- W3Sc2GeSi3 [Pnma, #62], element: Ge: a learned potential, harmonic, on a structure that the potential relaxed and DFT didn't ω_upper/ω_lower of the lowest phonon gap (MLIP, 1 if none) 1.03, zero-point vibrational energy (ZPVE) from a machine-learning interatomic potential 44.7 meV/atom, vibrational entropy at 298 K from a machine-learning potential 231.3 J/(mol K), average vibrational frequency of Ge from a machine-learning potential 225 1/cm, MLIP-predicted per-axis RMS thermal displacement of Ge atoms at 298 K 0.059 Å
- iron aluminum tin oxide (FeAl15Sn8O32) [P1, #1]: a learned potential, harmonic, on a structure that the potential relaxed and DFT didn't ω_upper/ω_lower of the lowest phonon gap (MLIP, 1 if none) 1.02, zero-point vibrational energy (ZPVE) from a machine-learning interatomic potential 78.3 meV/atom, vibrational entropy at 298 K from a machine-learning potential 1025 J/(mol K)
- Ti2MoCr [Pmma]: PET-OMat, harmonic, on a structure that the potential relaxed and DFT didn't ω_upper/ω_lower of the lowest phonon gap (MLIP, 1 if none) 1, zero-point vibrational energy (ZPVE) from a machine-learning interatomic potential 35.6 meV/atom, vibrational entropy at 298 K from a machine-learning potential 116.0 J/(mol K)
- Al2AgLiNa4F12 [R3, #146]: a learned potential, harmonic, on a structure that the potential relaxed and DFT didn't ω_upper/ω_lower of the lowest phonon gap (MLIP, 1 if none) 1.17, zero-point vibrational energy (ZPVE) from a machine-learning interatomic potential 53.7 meV/atom, vibrational entropy at 298 K from a machine-learning potential 484 J/(mol K)
- Bi2PtO6 [P321]: PET-MAD, harmonic, on a structure that the potential relaxed and DFT didn't ω_upper/ω_lower of the lowest phonon gap (MLIP, 1 if none) 1.3, zero-point vibrational energy (ZPVE) from a machine-learning interatomic potential 57.4 meV/atom, vibrational entropy at 298 K from a machine-learning potential 216.9 J/(mol K)
- CaSiP2 [P41212, #92]: a learned potential, harmonic, on a structure that the potential relaxed and DFT didn't ω_upper/ω_lower of the lowest phonon gap (MLIP, 1 if none) 1.1, zero-point vibrational energy (ZPVE) from a machine-learning interatomic potential 49.5 meV/atom, vibrational entropy at 298 K from a machine-learning potential 98.0 J/(mol K)
- lead titanium oxide (Pb2TiO6) [Pbcn, #60]: PET-MAD, harmonic, on a structure that the potential relaxed and DFT didn't ω_upper/ω_lower of the lowest phonon gap (MLIP, 1 if none) 1, zero-point vibrational energy (ZPVE) from a machine-learning interatomic potential 61.4 meV/atom, vibrational entropy at 298 K from a machine-learning potential 191.7 J/(mol K)
- magnesium ruthenium oxide (MgRu2O5) [Pmn21, #31]: PET-OMat, harmonic, on a structure that the potential relaxed and DFT didn't ω_upper/ω_lower of the lowest phonon gap (MLIP, 1 if none) 1, zero-point vibrational energy (ZPVE) from a machine-learning interatomic potential 73.0 meV/atom, vibrational entropy at 298 K from a machine-learning potential 123.2 J/(mol K)
- yttrium hafnium nitride (Y5HfN5) [C2/m, #12], element: N: a learned potential, harmonic, on a structure that the potential relaxed and DFT didn't ω_upper/ω_lower of the lowest phonon gap (MLIP, 1 if none) 1.1, zero-point vibrational energy (ZPVE) from a machine-learning interatomic potential 54.1 meV/atom, vibrational entropy at 298 K from a machine-learning potential 243 J/(mol K), average vibrational frequency of N from a machine-learning potential 425 1/cm, MLIP-predicted per-axis RMS thermal displacement of N atoms at 298 K 0.068 Å
- KMnVO4 [R-3]: a learned potential, harmonic, on a structure that the potential relaxed and DFT didn't ω_upper/ω_lower of the lowest phonon gap (MLIP, 1 if none) 1.06, zero-point vibrational energy (ZPVE) from a machine-learning interatomic potential 63.4 meV/atom, vibrational entropy at 298 K from a machine-learning potential 157.5 J/(mol K)
- magnesium palladium vanadium oxide (MgPdV2O6) [C2/m, #12]: PET-MAD, harmonic, on a structure that the potential relaxed and DFT didn't ω_upper/ω_lower of the lowest phonon gap (MLIP, 1 if none) 1.03, zero-point vibrational energy (ZPVE) from a machine-learning interatomic potential 69.4 meV/atom, vibrational entropy at 298 K from a machine-learning potential 204 J/(mol K)
- Pt2Ga2Te5 [C2/m]: PET-MAD, harmonic, on a structure that the potential relaxed and DFT didn't ω_upper/ω_lower of the lowest phonon gap (MLIP, 1 if none) 1.32, zero-point vibrational energy (ZPVE) from a machine-learning interatomic potential 22.3 meV/atom, vibrational entropy at 298 K from a machine-learning potential 380.7 J/(mol K)
- BiSb2Se5 [Pnnm, #58]: PET-MAD, harmonic, on a structure that the potential relaxed and DFT didn't ω_upper/ω_lower of the lowest phonon gap (MLIP, 1 if none) 1.09, zero-point vibrational energy (ZPVE) from a machine-learning interatomic potential 20.5 meV/atom, vibrational entropy at 298 K from a machine-learning potential 358.4 J/(mol K)
- CaFe2O4-type Al2MgO4: a learned potential, harmonic, on a structure that the potential relaxed and DFT didn't ω_upper/ω_lower of the lowest phonon gap (MLIP, 1 if none) 1, zero-point vibrational energy (ZPVE) from a machine-learning interatomic potential 87.2 meV/atom, vibrational entropy at 298 K from a machine-learning potential 82.6 J/(mol K) [observed: Al2MgO4 (Fd-3m): standard entropy = 80.59 J/(mol K) (298 K)]
- Fe-Ni compound Fe3Ni2 [P4/mmm, #123]: a learned potential, harmonic, on a structure that the potential relaxed and DFT didn't ω_upper/ω_lower of the lowest phonon gap (MLIP, 1 if none) 1, zero-point vibrational energy (ZPVE) from a machine-learning interatomic potential 38.0 meV/atom, vibrational entropy at 298 K from a machine-learning potential 139.0 J/(mol K)
- La3SiTe2 [I4/mmm]: a learned potential, harmonic, on a structure that the potential relaxed and DFT didn't ω_upper/ω_lower of the lowest phonon gap (MLIP, 1 if none) 1.13, zero-point vibrational energy (ZPVE) from a machine-learning interatomic potential 23.3 meV/atom, vibrational entropy at 298 K from a machine-learning potential 243.6 J/(mol K)
- tungsten oxide (WO3) [P-421c, #114]: a learned potential, harmonic, on a structure that the potential relaxed and DFT didn't ω_upper/ω_lower of the lowest phonon gap (MLIP, 1 if none) 1.48, zero-point vibrational energy (ZPVE) from a machine-learning interatomic potential 76.7 meV/atom, vibrational entropy at 298 K from a machine-learning potential 74.4 J/(mol K) [observed: WO3 (P21/c): standard entropy = 75.9 J/(mol K) (298 K)]
- gold iridium telluride (Au2Ir2Te5) [Pm, #6]: PET-MAD, harmonic, on a structure that the potential relaxed and DFT didn't ω_upper/ω_lower of the lowest phonon gap (MLIP, 1 if none) 1, zero-point vibrational energy (ZPVE) from a machine-learning interatomic potential 21.8 meV/atom, vibrational entropy at 298 K from a machine-learning potential 378.0 J/(mol K)
- strontium iron antimonide (SrFe6Sb) [P-1, #2]: PET-OMat, harmonic, on a structure that the potential relaxed and DFT didn't ω_upper/ω_lower of the lowest phonon gap (MLIP, 1 if none) 1, zero-point vibrational energy (ZPVE) from a machine-learning interatomic potential 34.2 meV/atom, vibrational entropy at 298 K from a machine-learning potential 252.0 J/(mol K)
- Ga2Mg2PN5 [Pna21, #33]: PET-MAD, harmonic, on a structure that the potential relaxed and DFT didn't ω_upper/ω_lower of the lowest phonon gap (MLIP, 1 if none) 1.03, zero-point vibrational energy (ZPVE) from a machine-learning interatomic potential 87.5 meV/atom, vibrational entropy at 298 K from a machine-learning potential 137 J/(mol K)
- InIrO [R-3]: PET-MAD, harmonic, on a structure that the potential relaxed and DFT didn't ω_upper/ω_lower of the lowest phonon gap (MLIP, 1 if none) 1.04, zero-point vibrational energy (ZPVE) from a machine-learning interatomic potential 43.1 meV/atom, vibrational entropy at 298 K from a machine-learning potential 89.1 J/(mol K)
- titanium tantalum fluoride (TiTaF7) [C2/m, #12]: PET-OMat, harmonic, on a structure that the potential relaxed and DFT didn't ω_upper/ω_lower of the lowest phonon gap (MLIP, 1 if none) 1, zero-point vibrational energy (ZPVE) from a machine-learning interatomic potential 54.5 meV/atom, vibrational entropy at 298 K from a machine-learning potential 197.1 J/(mol K)
- SrCO3 [P63/m, #176]: a learned potential, harmonic, on a structure that the potential relaxed and DFT didn't ω_upper/ω_lower of the lowest phonon gap (MLIP, 1 if none) 2.26, zero-point vibrational energy (ZPVE) from a machine-learning interatomic potential 98.6 meV/atom, vibrational entropy at 298 K from a machine-learning potential 100.0 J/(mol K) [observed: SrCO3 (SOL-A): standard entropy = 23.2 cal/(mol K) (298 K)]
- SnZrSiO6 [C2/m, #12]: PET-MAD, harmonic, on a structure that the potential relaxed and DFT didn't ω_upper/ω_lower of the lowest phonon gap (MLIP, 1 if none) 1.02, zero-point vibrational energy (ZPVE) from a machine-learning interatomic potential 81.4 meV/atom, vibrational entropy at 298 K from a machine-learning potential 141.3 J/(mol K)